| formula | symmetry | functional | result |
|---|---|---|---|
| Ba3Zn3Bi4 | R-3m | r2SCAN meta-GGA | cell volume V (hexagonal axes) 988.2 Å³; number of atoms in the cell 30; volume per atom 32.94 Å³ |
| ordered CdS0.2Te0.8 | I-4m2 | PET-OMAD-S (machine-learned potential) | unit cell volume 642.8 Å³; number of atoms in the cell 20 |
| YOs2IrB2 | Cmmm | GGA-PBE | conventional cell volume 162.0 Å³; number of atoms in the cell 12 |
| TiS2 | I-42d | GGA-PBEsol | unit cell volume (12 atoms) 290.8 Å³ |
| Cs11Sb3O13 | Pm | r2SCAN meta-GGA | unit cell volume 794.9 Å³; number of formula units Z 1 |
| Sc2HfZr3Al6 | C2 | r2SCAN meta-GGA | volume of the conventional unit cell (48 atoms) 918.0 Å³; volume per atom 19.13 Å³ |
| InGaNAs | R3m | WC | cell volume (hexagonal axes) 231.6 Å³; number of formula units Z 3; volume per atom 19.30 Å³ |
| CaCu2O3 | Cmmm | HSE06 hybrid DFT | cell volume V (12 atoms) 143.9 Å³ |